First-principles data

formula	symmetry	functional	remark	result
C20H13Br2Sb	P-1, triclinic	rVV10	doubtful: it relaxed to a cell whose proportions differ from the given one's by over 8%	unit cell volume 846.7 Å³; number of atoms in the cell 72
Al2Si2S3O3	P1	SevenNet-l3i5 (machine-learned potential)	-	unit cell volume 147.4 Å³; number of formula units Z 1; volume per atom 14.74 Å³
Ni7O8	P4332, cubic	r²SCAN+U	-	unit cell volume 568.8 Å³; number of formula units Z 4
Ga3Zn5La2	P-4m2, tetragonal	PET-OMat-S (machine-learned potential)	-	unit cell volume (10 atoms) 200.4 Å³